Task: estimate the SevenNet-0 (machine-learned potential) result for Sr2CdB2O6 (C2/m).
Answer: unit cell volume (22 atoms) 281.8 Å³

Q: What does DFT (r2SCAN) give for K2RuCl4Br2 (I4/mmm)?
A: The unit cell volume is 496.1 Å³ and the number of atoms in the cell is 18.

Task: estimate the DFT (PBEsol) result for AgCoHf4 (P4/mmm).
Answer: unit cell volume 110.8 Å³, number of atoms in the cell 6 and volume per atom 18.47 Å³

Task: estimate the r²SCAN+rVV10 result for Zr3O5Se (R-3m).
Answer: unit cell volume (hexagonal axes) 713.9 Å³, number of formula units Z 6 and volume per atom 13.22 Å³

Q: What does DFT (r2SCAN) give for Sn2AgY5 (Cmcm)?
A: The unit cell volume is 904.3 Å³ and the number of atoms in the cell is 32.

Q: What does r²SCAN+rVV10 give for hcp Al (P63/mmc)?
A: The unit cell volume is 31.80 Å³ and the number of atoms in the cell is 2.

Q: What does DFT (PBEsol) give for LaPtSn (P-6m2)?
A: The unit cell volume (3 atoms) is 72.11 Å³ and the volume per atom is 24.04 Å³.

Q: What does vdW-DF2 give for SnSrP (P21/m)?
A: The unit cell volume is 185.3 Å³ and the number of formula units Z is 2.

Q: What does DFT (r2SCAN) give for ordered Sr0.5Ca1.5Zn (P4mm)?
A: The unit cell volume (6 atoms) is 192.0 Å³.

Task: estimate the PET-OMAD-S (machine-learned potential) result for NbTe4 (P4/mcc).
Answer: unit cell volume (Z = 2) 287.1 Å³ and volume per atom 28.71 Å³

Q: What does PBE+D3(BJ) give for t-Te?
A: The unit cell volume (3 atoms) is 96.74 Å³.

Task: estimate the r²SCAN+U result for RbVF4 (Cmcm).
Answer: unit cell volume 394.3 Å³, number of formula units Z 4 and volume per atom 16.43 Å³

Task: estimate the DFT (r2SCAN) result for VCu3O6 (P-1).
Answer: unit cell volume 222.4 Å³ and number of formula units Z 2

Task: estimate the r²SCANh result for WNb7Ta7PtO40 (Cm).
Answer: unit cell volume 1975 Å³, number of formula units Z 2 and volume per atom 17.63 Å³

Q: What does DFT (r2SCAN) give for Sr2GeO3 (P-1)?
A: The unit cell volume (Z = 2) is 218.5 Å³.

Q: What does DFT (r2SCAN) give for VTaNb (P3m1)?
A: The unit cell volume is 49.66 Å³, the number of formula units Z is 1 and the volume per atom is 16.55 Å³.

Q: What does r²SCAN+rVV10 give for PdPtBa4 (C2/m)?
A: The unit cell volume (12 atoms) is 537.8 Å³.

Q: What does r²SCAN+D4 give for CdI2-type TiTe2?
A: The unit cell volume is 83.07 Å³, the number of atoms in the cell is 3 and the volume per atom is 27.69 Å³.

Q: What does DFT (PBEsol) give for Al10Fe2Y (Cmcm)?
A: The unit cell volume (Z = 4) is 793.0 Å³.

Task: estimate the DFT (r2SCAN) result for Th3Si4 (Immm).
Answer: unit cell volume 317.1 Å³ and number of atoms in the cell 14

Q: What does PET-OMAD-S (machine-learned potential) give for AlTi3Rh6Ir6 (Fmm2)?
A: The unit cell volume is 884.9 Å³ and the number of formula units Z is 4.

Task: estimate the DFT (r2SCAN) result for IrMnGe (P-62m).
Answer: unit cell volume (9 atoms) 135.2 Å³ and volume per atom 15.02 Å³

Q: What does r²SCAN+rVV10 give for Pb4SbS5 (R-3m)?
A: The unit cell volume (hexagonal axes) is 769.5 Å³, the number of atoms in the cell is 30 and the volume per atom is 25.65 Å³.

Q: What does DFT (PBEsol) give for TiN (P63/mmc)?
A: The unit cell volume is 76.79 Å³ and the number of formula units Z is 4.